Calculations on ScCuNa$_{2}$F$_{7}$ [Pnma] with r2SCAN meta-GGA (remark: without LO-TO splitting) yield a top optical phonon of 582 cm⁻¹.
When La2Si2O7 (phase not stated) is measured, the refractive index is 1.762 (at 589 nm, greatest principal value). Calculations on La$_{2}$Si$_{2}$O$_{7}$ [C2/m] with HSE06+BSE (remark: doubtful) yield a binding energy of the lowest direct exciton of 0.818 eV, an energy of the lowest bright exciton of 5.518 eV and a refractive index at 589 nm with excitons of 1.833.
Calculations on Y3P2Te [P63/mmc] with r2SCAN+rVV10 yield a plasma frequency of 3.12 eV, a rms Fermi velocity of 6.29 ×10⁵ m/s, a resistivity times mean free path of 32.0 ×10⁻¹⁶ Ω m², a lowest plasma frequency of 0.53 eV, a highest plasma frequency of 3.80 eV and a resistivity times mean free path along best axis of 21.6 ×10⁻¹⁶ Ω m².
With r2SCAN meta-GGA, we obtain for GaAg$_{3}$La$_{2}$ [Pmm2] a plasma frequency of 3.53 eV, a rms Fermi velocity of 4.24 ×10⁵ m/s, a resistivity times mean free path of 18.4 ×10⁻¹⁶ Ω m², a lowest plasma frequency of 3.06 eV, a highest plasma frequency of 3.82 eV and a resistivity times mean free path along best axis of 16.7 ×10⁻¹⁶ Ω m².